Calculations on Mg1 Sc1 Sn2 in P4/mmm, no. 123 with MS-B86bl yield a formation energy from the elements of -0.45 eV per atom.

Calculations on C8H10CuNS in R3, no. 146 with r²SCAN+rVV10 yield a formation energy from the elements of -0.04 eV per atom.

Calculations on Mo1 N2 Ta1 in P321, no. 150 with DFT-HSE06 yield a formation energy from the elements of -0.73 eV per atom.

With vdW-DF3-opt1, we obtain for Ba2 I2 Mg1 S2 in I4/mmm, no. 139 (remark: doubtful: it includes the strain energy of another functional's geometry) a formation energy from the elements of -2.08 eV per atom.

Calculations on Al1 La2 Si1 in P2_1/m, no. 11 with OFR2 (remark: doubtful: it includes the strain energy of another functional's geometry) yield a formation energy from the elements of -0.64 eV per atom.

Calculations on romarchite (SnO) with revPBE+D3 yield a formation energy from the elements of -1.25 eV per atom. Experiment gives it a formation enthalpy of -66.8 kcal/mol, or -1.45 eV/atom (from crystalline Sn).

With DFT-r2SCAN, we obtain for O2 Sn1 in I4/m, no. 87 a formation energy from the elements of -1.76 eV per atom. Experimentally, O2 Sn1 (tetragonal, P42/mnm) has a formation enthalpy of -580.7 kJ/mol, or -2.006 eV/atom (298 K).

Calculations on Ba1 O10 in P4/mmm, no. 123 with r²SCAN+rVV10 yield a formation energy from the elements of -0.45 eV per atom.

With DFT-r2SCAN, we obtain for TiPd2Be in P4/mmm a formation energy from the elements of -0.58 eV per atom.

With DFT-r2SCAN, we obtain for Ca2 Ga3 Pt4 Ta1 in P-4m2, no. 115 a formation energy from the elements of -0.86 eV per atom.

Calculations on Pb2 Si3 in R-3m, no. 166 with DFT-r2SCAN yield a formation energy from the elements of 0.36 eV per atom.

Calculations on Al1 Au5 in P4/mmm, no. 123 with BEEF-vdW (remark: doubtful: it includes the strain energy of another functional's geometry) yield a formation energy from the elements of -0.06 eV per atom.

With r²SCAN+SOC, we obtain for Ru1 Ta3 in P4/mmm, no. 123 a formation energy from the elements of -0.32 eV per atom.

Calculations on In2 Sn5 in Immm, no. 71 with DFT-r2SCAN yield a formation energy from the elements of 0.15 eV per atom.

With PET-OMAD-S (machine-learned potential), we obtain for Cl6 Cs1 Na2 Y1 in R3, no. 146 a formation energy from the elements of -2.09 eV per atom.

Calculations on ordered PbSnS1.5Se0.5 in R-3m, no. 166 with LAK (remark: doubtful: it includes the strain energy of another functional's geometry) yield a formation energy from the elements of -0.55 eV per atom.